Calculated properties

Calculations on Ca2YMgS4 (P2/m) with r2SCAN meta-GGA yield an incompressibility of 74 GPa.